Simulation summary

SmRhGe3 (I4mm, #107), double counting: fixed, bands: pbesol, kelvin: 600 by PBEsol+DMFT at 600 K with a fixed double counting (remark: 4f levels left out) -> proportion of states on the magnetic ions at the poorer edge of the DMFT band gap, defined as 0 if the gap is absent or set by a broad band 0.00 %
Ta2VFe4Al (P4/mmm, #123), double counting: fixed, bands: r2scan, kelvin: 600 by r2SCAN+DMFT at 600 K with a fixed double counting -> proportion of states on the magnetic ions at the poorer edge of the DMFT band gap, defined as 0 if the gap is absent or set by a broad band 0.00 %
NbFeB (P-62m, #189) by PBEsol+DMFT at 600 K with a fixed double counting -> proportion of states on the magnetic ions at the poorer edge of the DMFT band gap, defined as 0 if the gap is absent or set by a broad band 0.00 %
VPd5Te (P4/mmm, #123), double counting: fixed, bands: r2scan, kelvin: 600 by r2SCAN+DMFT at 600 K with a fixed double counting -> proportion of states on the magnetic ions at the poorer edge of the DMFT band gap, defined as 0 if the gap is absent or set by a broad band 0.00 %
Ti3TaC (C2/m, #12) by r2SCAN+DMFT at 600 K with a fixed double counting -> proportion of states on the magnetic ions at the poorer edge of the DMFT band gap, defined as 0 if the gap is absent or set by a broad band 0.00 %
Sc4Mn (C2/m), double counting: fixed, bands: r2scan, kelvin: 600 by r2SCAN+DMFT at 600 K with a fixed double counting -> proportion of states on the magnetic ions at the poorer edge of the DMFT band gap, defined as 0 if the gap is absent or set by a broad band 0.00 %
Sc2Mn3Ir (C2/m, #12) by PBEsol+DMFT at 600 K with a fixed double counting -> proportion of states on the magnetic ions at the poorer edge of the DMFT band gap, defined as 0 if the gap is absent or set by a broad band 0.00 %
Ca5Ru2N6 (C2/c, #15) by PBEsol+DMFT at 600 K -> proportion of states on the magnetic ions at the poorer edge of the DMFT band gap, defined as 0 if the gap is absent or set by a broad band 0.00 %
La2MnRh4B4 (Fmmm, #69), double counting: fixed, bands: r2scan, kelvin: 600 by r2SCAN+DMFT at 600 K with a fixed double counting -> proportion of states on the magnetic ions at the poorer edge of the DMFT band gap, defined as 0 if the gap is absent or set by a broad band 0.00 %
La2Mn3Cu9Sb7 (P-6) by PBEsol+DMFT at 600 K with a fixed double counting -> proportion of states on the magnetic ions at the poorer edge of the DMFT band gap, defined as 0 if the gap is absent or set by a broad band 0.00 %, mean long-time local moment on manganese in dynamical mean-field theory 3.81 Bohr magnetons
Ca2La4Ni3N6 (I4mm, #107) by PBEsol+DMFT at 600 K with a fixed double counting -> proportion of states on the magnetic ions at the poorer edge of the DMFT band gap, defined as 0 if the gap is absent or set by a broad band 0.00 %
MgMnGe (P4/nmm) by r2SCAN+DMFT at 600 K with a fixed double counting -> proportion of states on the magnetic ions at the poorer edge of the DMFT band gap, defined as 0 if the gap is absent or set by a broad band 0.00 %
Fe5Sb4 (Imm2, #44) by PBEsol+DMFT at 600 K with a fixed double counting -> proportion of states on the magnetic ions at the poorer edge of the DMFT band gap, defined as 0 if the gap is absent or set by a broad band 0.00 %
Na2RuO3 (C2/m, #12) by PBEsol+DMFT at 600 K -> proportion of states on the magnetic ions at the poorer edge of the DMFT band gap, defined as 0 if the gap is absent or set by a broad band 0.00 %
CrTiO4 (Cmmm, #65), u: 8.0, double counting: following, bands: r2scan, kelvin: 600 by r2SCAN+DMFT at 600 K with U = 8 eV -> proportion of states on the magnetic ions at the poorer edge of the DMFT band gap, defined as 0 if the gap is absent or set by a broad band 0.00 %
WMn3B4 (Pm, #6) by r2SCAN+DMFT at 600 K with a fixed double counting -> proportion of states on the magnetic ions at the poorer edge of the DMFT band gap, defined as 0 if the gap is absent or set by a broad band 0.00 %, mean long-time local moment on manganese in dynamical mean-field theory 1.33 Bohr magnetons
Ti6Mo2Mn11 (P-6m2, #187), double counting: fixed, bands: pbesol, kelvin: 600 by PBEsol+DMFT at 600 K with a fixed double counting -> proportion of states on the magnetic ions at the poorer edge of the DMFT band gap, defined as 0 if the gap is absent or set by a broad band 0.00 %
Mg2RuGa3 (P63/mmc) by PBEsol+DMFT at 600 K with a fixed double counting -> proportion of states on the magnetic ions at the poorer edge of the DMFT band gap, defined as 0 if the gap is absent or set by a broad band 0.00 %
MgCd2FeSn2O8 (C2, #5) by PBEsol+DMFT at 600 K -> proportion of states on the magnetic ions at the poorer edge of the DMFT band gap, defined as 0 if the gap is absent or set by a broad band 4 %
MgV2S3 (R-3c, #167) by PBEsol+DMFT at 600 K -> proportion of states on the magnetic ions at the poorer edge of the DMFT band gap, defined as 0 if the gap is absent or set by a broad band 86 %
MnGe (manganese monogermanide) (P6_3/mmc, #194) by r2SCAN+DMFT at 600 K with a fixed double counting -> proportion of states on the magnetic ions at the poorer edge of the DMFT band gap, defined as 0 if the gap is absent or set by a broad band 0.00 %, mean long-time local moment on manganese in dynamical mean-field theory 2.86 Bohr magnetons
AlNb4O10 (P4_2/mnm, #136), double counting: following, bands: r2scan, kelvin: 600 by r2SCAN+DMFT at 600 K -> proportion of states on the magnetic ions at the poorer edge of the DMFT band gap, defined as 0 if the gap is absent or set by a broad band 0.00 %
MnS2 (Fd-3m), double counting: fixed, bands: r2scan, kelvin: 600 by r2SCAN+DMFT at 600 K with a fixed double counting -> proportion of states on the magnetic ions at the poorer edge of the DMFT band gap, defined as 0 if the gap is absent or set by a broad band 0.00 %
Mn4Fe2Ga3 (P-3m1, #164) by r2SCAN+DMFT at 600 K with a fixed double counting -> proportion of states on the magnetic ions at the poorer edge of the DMFT band gap, defined as 0 if the gap is absent or set by a broad band 0.00 %, mean long-time local moment on manganese in dynamical mean-field theory 2.79 Bohr magnetons